{"compound": "CuMoNb2", "space_group": "No. 123", "method": "r2SCAN+rVV10", "volume of the unit cell (4 atoms) [Å³]": 63.05}
{"compound": "Sc2TiB6", "space_group": "P6/mmm", "method": "OFR2", "unit-cell volume [Å³]": 85.45, "number of formula units Z": 1}
{"compound": "rock-salt HfN", "space_group": "Fm-3m", "method": "r²SCAN", "volume of the conventional unit cell [Å³]": 91.80, "number of formula units Z": 4}
{"compound": "Ag3Zn3Sn2", "space_group": "Pmm2", "method": "PBE", "unit cell volume (8 atoms) [Å³]": 154.5}
{"compound": "Y2LaP3", "space_group": "No. 11", "method": "r2SCAN+rVV10", "cell volume V [Å³]": 292.2, "number of atoms in the cell": 12, "volume per atom [Å³]": 24.35}
{"compound": "SbGaSeTe2", "space_group": "No. 160", "method": "rev-vdW-DF2", "conventional cell volume (hexagonal axes) [Å³]": 421.7, "number of formula units Z": 3}
{"compound": "CrMgN2", "space_group": "No. 33", "method": "r²SCAN", "unit cell volume (Z = 4) [Å³]": 186.4}
{"compound": "ZnMnB", "space_group": "No. 65", "method": "r²SCAN", "unit cell volume [Å³]": 130.8, "number of atoms in the cell": 12}